| crystal | symmetry | theory | result |
|---|---|---|---|
| WRe2Si | Fm-3m, no. 225 | HSE06 hybrid DFT | calculated density 17.14 g/cm³; energy above the lowest-energy combination of other phases 138 meV per atom |
| Cr6Co3NiSi2C2 | Ima2, no. 46 | r2SCAN meta-GGA | calculated density 7.06 g/cm³; energy above the lowest-energy combination of other phases 15 meV per atom; atomization energy per atom 4.78 eV atom⁻¹; D(EF) 0.34 per eV per atom |